| compound | symmetry | functional | result |
|---|---|---|---|
| CrFeRu2 | P4/mmm | r²SCAN | NN Cr–Ru separation 2.62 Å; NN Fe–Ru separation 2.62 Å |
| TlLaTeS | R-3m | r²SCAN+rVV10 | NN La–S separation 2.82 Å; NN Tl–Te separation 3.23 Å |
| VAu2 | Immm | r²SCAN | NN V–Au separation 2.80 Å |
| C8H20Cl2N2O3Pt | P-1 | r²SCAN+rVV10 | NN H–O separation 0.97 Å; NN N–H separation 1.04 Å; NN H–C separation 1.08 Å; NN C–O separation 1.24 Å; NN N–C separation 1.47 Å; NN Pt–O separation 1.98 Å |
| CrMn2Pt | P4/mmm | r²SCAN | NN Cr–Mn separation 2.70 Å; NN Mn–Pt separation 2.70 Å |
| Tl3TaSe4 | I-43m | r²SCAN+rVV10 | NN Ta–Se separation 2.40 Å; NN Tl–Se separation 3.22 Å |
| Fr2AgBr4 | I4/mmm | r²SCAN+rVV10 | NN Ag–Br separation 2.70 Å; NN Fr–Br separation 3.66 Å |
| LaGaO3 | P4/mbm | r²SCAN | NN Ga–O separation 1.96 Å; NN La–O separation 2.53 Å |
| ZnMn4N3 | P6_3/mmc | r²SCAN | NN Mn–N separation 2.04 Å; NN Zn–Mn separation 2.72 Å |
| Ti6IrBi2 | P-62m | r²SCAN | NN Ti–Ir separation 2.53 Å; NN Ti–Bi separation 2.89 Å |
| Tl2CeUS4 | P2/m | r²SCAN+rVV10 | NN U–S separation 2.81 Å; NN Ce–S separation 2.86 Å; NN Tl–S separation 3.22 Å |
| Rb3YPu2O9 | P3m1 | r²SCAN | NN Pu–O separation 1.99 Å; NN Y–O separation 2.22 Å; NN Rb–O separation 3.03 Å |